First-principles data

We ran r2SCAN meta-GGA on Rb3Ba2PuO6 (C2/m) and found that its closest Pu–O contact distance is 2.18 Å, its closest Ba–O contact distance is 2.69 Å and its closest Rb–O contact distance is 2.85 Å.

When RbNa4Hf3Ti4Te14 (P-3m1) is calculated with r2SCAN meta-GGA, the calculated energy gap is 0.00 eV.

When Ba2ThPuS6 (P21/c) is calculated with r²SCAN+rVV10, the calculated energy gap is 0.85 eV.

When Pd3Ni3Ag2AuIn6 (R3) is calculated with DFT (PBEsol), the density of states within about 0.4 eV of the Fermi energy is 0.489 states/eV per atom and the E_mix (ref. PdNiAuIn2 and PdNiAgIn2, both P3m1) is 0.532 meV atom⁻¹.

When TmFe4Ge2 (Pnnm) is calculated with r2SCAN meta-GGA, the Ge 4p orbital occupancy per atom is 3.3 and the centre of gravity of the occupied Ge 4p states with respect to the Fermi energy is -3.57 eV.

When BaNiScSe3 (P-1) is calculated with r²SCAN+rVV10, the spacing between the uppermost valence band and the next one of like spin is 0.19 eV.

When La3CeO6 (R-3) is calculated with r²SCAN+U, the elastic constant C11 is 184 GPa, the elastic constant C12 is 78.2 GPa, the elastic constant C13 is 98.3 GPa, the elastic constant C33 is 151 GPa, the elastic constant C44 is 41.4 GPa and the elastic constant C14 is 0.9 GPa.

When the neutral N vacancy (V(N)) (next to 1 In and 5 Y) in YScInN3 (P4/nmm) (48-atom cell, from the pure elements) is calculated with SevenNet-l3i5 (machine-learned potential), the formation energy E_f is 2.78 eV.